DFT results

Ti2V5W5Cd6 in Pmma
functional: r²SCAN
net magnetization: 0.0 μB/atom

CsTlAgBr6 in C2
functional: r2SCAN+rVV10
net magnetization: 0.0 μB/atom

BeFe2Si in Fm-3m, using the CoFe2Si cell parameters
functional: OFR2
net magnetization: 0.3 μB/atom

UCuBi2 in P4/nmm
functional: r²SCAN
remark: not the ground state
net magnetization: 0.6 μB/atom

rhombohedral trinickel diselenide
functional: r²SCAN
net magnetization: 0.0 μB/atom

K4ZnAs2 in R-3m
functional: HSE06+D3
net magnetization: 0.0 μB/atom

MgAl4As4Te in Pmn21
functional: r2SCAN+rVV10
net magnetization: 0.0 μB/atom

Hf5Si3B in P63/mcm
functional: r²SCAN
net magnetization: 0.0 μB/atom